Q: What does PBEsol give for PtLiAgSb (space group F-43m)?
A: The unit cell volume is 267.6 Å³, the number of atoms in the cell is 16 and the volume per atom is 16.72 Å³.

Task: estimate the vdW-DF3-opt1 result for BaSrAs2 (space group P-6m2).
Answer: cell volume 131.2 Å³ and number of formula units Z 1